DFT results

## triclinic C10H15As5Cu2FeI2 in P-1
r2SCAN+rVV10 results
energy above hull: 80 meV/atom
cohesive energy: 4.20 eV/atom
density: 3.29 g/cm³
formation energy with spin-orbit coupling: -0.093 eV/atom

## orthorhombic AgCrSnSe4 in Imma
r2SCAN meta-GGA results
energy above hull: 0.0 meV/atom
cohesive energy: 3.37 eV/atom
density: 5.91 g/cm³
formation energy with spin-orbit coupling: -0.546 eV/atom
measured: AgCrSnSe4 (spinel, Fd-3m): density 5.978 g/cm³ (X-ray density)

## orthorhombic Cs2MnTe2 in Ibam
r2SCAN+rVV10 results
energy above hull: 0.0 meV/atom
cohesive energy: 3.12 eV/atom
density: 4.47 g/cm³
formation energy with spin-orbit coupling: -1.113 eV/atom

## tetragonal Tl2CuAuCl6 in I4/mmm
r2SCAN+rVV10 results
energy above hull: 6 meV/atom
cohesive energy: 2.94 eV/atom
density: 5.91 g/cm³
formation energy with spin-orbit coupling: -0.849 eV/atom

## orthorhombic K2AgMgBr5 in Cmc21
r2SCAN+rVV10 results
energy above hull: 31 meV/atom
cohesive energy: 3.11 eV/atom
density: 3.88 g/cm³

## orthorhombic LaMo2F11 in Ibam
r2SCAN+U results
energy above hull: 8 meV/atom
density: 4.26 g/cm³

## RaCuTe2O7 in Ama2
r2SCAN meta-GGA results
energy above hull: 0.0 meV/atom
cohesive energy: 4.22 eV/atom
density: 6.82 g/cm³
formation energy with spin-orbit coupling: -1.497 eV/atom

## triclinic Cr2WF8 in P-1
r2SCAN+U results
energy above hull: 191 meV/atom
density: 5.10 g/cm³

## monoclinic Be2InO2(PO4) in C2/c
r2SCAN meta-GGA results
energy above hull: 81 meV/atom
cohesive energy: 5.51 eV/atom
density: 3.86 g/cm³

## triclinic C32H18F20O6U in P-1
r2SCAN+rVV10 results
energy above hull: 383 meV/atom
cohesive energy: 5.04 eV/atom
density: 2.27 g/cm³
formation energy with spin-orbit coupling: -0.760 eV/atom

## tetragonal PtSe in P42/m
r2SCAN meta-GGA results
energy above hull: 17 meV/atom
cohesive energy: 4.48 eV/atom
density: 11.46 g/cm³
formation energy with spin-orbit coupling: -0.341 eV/atom

## triclinic Li2CeAlH8 in P-1
r2SCAN meta-GGA results
energy above hull: 53 meV/atom
cohesive energy: 2.82 eV/atom
density: 2.81 g/cm³

## CaLaCuSe2S in Cmcm
r2SCAN meta-GGA results
energy above hull: 74 meV/atom
cohesive energy: 4.78 eV/atom
density: 4.99 g/cm³

## monoclinic IrAsS4 in C2/m
r2SCAN+rVV10 results
energy above hull: 9 meV/atom
cohesive energy: 4.18 eV/atom
density: 5.69 g/cm³
formation energy with spin-orbit coupling: -0.352 eV/atom

## monoclinic LiCuF3 in Cc
r2SCAN meta-GGA results
energy above hull: 17 meV/atom
cohesive energy: 3.97 eV/atom
density: 4.08 g/cm³

## trigonal NaScPuBr6 in P-31c
r2SCAN+rVV10 results
energy above hull: 24 meV/atom
cohesive energy: 3.86 eV/atom
density: 4.70 g/cm³
formation energy with spin-orbit coupling: -1.834 eV/atom